First-principles data

formula & space group & case & theory & remark & result \\
\hline
monoclinic Ca$_{5}$(BO$_{3}$)$_{3}$F & Cm & H interstitial, in the growth limit that most favours this defect & r2SCAN with HSE06 band edges & - & E$_{form}$ at the VBM (q = +1) -1.48 eV; E$_{form}$ at the VBM (q = -1) 5.46 eV \\
monoclinic YScO$_{2}$(O$_{2}$) & Cm & Sc monovacancy, in equilibrium with the host's decomposition products & r2SCAN with HSE06 band edges & further charges may be stable & E$_{form}$ at the VBM (q = -2) 5.88 eV; E$_{form}$ at the VBM (q = -3) 8.10 eV \\
WMoS4 & P-3m1 & interstitial S, in the growth that favours it most & r2SCAN+rVV10 with HSE06 band edges & further charges may be stable & E$_{form}$ at the VBM (q = 0) 2.65 eV; E$_{form}$ at the VBM (q = -1) 4.82 eV; E$_{form}$ at the VBM (q = -2) 5.72 eV \\
rhombohedral Bi$_{6}$TeO$_{12}$ & R-3 & interstitial Bi, in the growth limit that most favours this defect & r2SCAN+rVV10 with HSE06 band edges & further charges may be stable & E$_{form}$ at the VBM (q = +1) 2.48 eV \\
tetragonal ordered CuIn$_{0.5}$Al$_{0.5}$Te$_{2}$ & I-42m & N incorporated on the Te sublattice, in the growth limit that most favours this defect & r2SCAN+rVV10 with HSE06 band edges & - & E$_{form}$ at the VBM (q = 0) 3.87 eV; E$_{form}$ at the VBM (q = -1) 3.92 eV \\
orthorhombic LiCa$_{7}$Ge$_{3}$H$_{3}$ & Pnma & La incorporated on the Ca sublattice, position 8d, fractional coordinates 0.09, 0.11, 0.94, growth limit with the lowest E$_{form}$ for this defect & r2SCAN with HSE06 band edges & - & E$_{form}$ at the VBM (q = +1) -0.46 eV \\
triclinic Sr$_{2}$Sc$_{2}$(B$_{2}$O$_{5}$)(BO$_{3}$)$_{2}$ & P-1 & Sr monovacancy, in the growth limit that most favours this defect & r2SCAN with HSE06 band edges & further charges may be stable & E$_{form}$ at the VBM (q = -1) 4.93 eV; E$_{form}$ at the VBM (q = -2) 6.88 eV \\
alpha-Ga2O3 & R-3c & S on O's site, in the growth that favours it most & r2SCAN with HSE06 band edges & further charges may be stable & E$_{form}$ at the VBM (q = +4) -3.34 eV; E$_{form}$ at the VBM (q = +3) -1.55 eV; E$_{form}$ at the VBM (q = +1) 1.27 eV; E$_{form}$ at the VBM (q = 0) 2.71 eV \\
monoclinic CsSm(CO$_{3}$)$_{2}$ & C2/c & Hf incorporated on the Sm sublattice, in the growth limit that most favours this defect & r2SCAN with HSE06 band edges & further charges may be stable & E$_{form}$ at the VBM (q = +1) -2.31 eV; E$_{form}$ at the VBM (q = 0) 2.62 eV \\
monoclinic TlSbP$_{2}$Se$_{6}$ & P2$_{1}$ & P monovacancy, Wyck. 2a, frac. coords. 0.3 0.51 0.19, most defect-favoring growth limit & r2SCAN+rVV10 with HSE06 band edges & - & E$_{form}$ at the VBM (q = +1) 0.15 eV; E$_{form}$ at the VBM (q = -1) 1.96 eV; E$_{form}$ at the VBM (q = -3) 4.77 eV \\
K8At5Br3 & R-3m & interstitial K, in the growth that favours it most & r2SCAN+rVV10 with HSE06 band edges & further charges may be stable & E$_{form}$ at the VBM (q = +1) -2.15 eV; E$_{form}$ at the VBM (q = -1) 6.32 eV \\
2H-CuScO$_{2}$ & - & interstitial Sc, in the growth limit that most favours this defect & r2SCAN with HSE06 band edges & further charges may be stable & E$_{form}$ at the VBM (q = +3) 1.84 eV; E$_{form}$ at the VBM (q = +2) 3.77 eV; E$_{form}$ at the VBM (q = +1) 5.76 eV; E$_{form}$ at the VBM (q = 0) 8.22 eV; E$_{form}$ at the VBM (q = -1) 10.62 eV; E$_{form}$ at the VBM (q = -2) 13.57 eV \\